Q: What does r²SCAN give for Ta3Zn [P4/mmm]?
A: The states at Fermi level with spin-orbit coupling is 0.80 per eV per atom and the cohesive energy with spin-orbit coupling is 6.01 eV/atom.

Q: What does r²SCAN give for Fe3NiIr2 [Cmmm]?
A: The states at Fermi level with spin-orbit coupling is 0.53 per eV per atom and the cohesive energy with spin-orbit coupling is 5.32 eV/atom.

Q: What does r²SCAN give for orthorhombic ordered W0.5Mo0.5Ni2 [#47]?
A: The states at Fermi level with spin-orbit coupling is 0.63 per eV per atom.

Q: What does r²SCAN give for tetragonal CaAu3Sn [#129]?
A: The states at Fermi level with spin-orbit coupling is 0.45 per eV per atom.